DFT results

## Pb3STeSe (C2/m, #12), -1.2% biaxial strain in the (100) plane
r2SCANh results
volume: 29.8 Å³/atom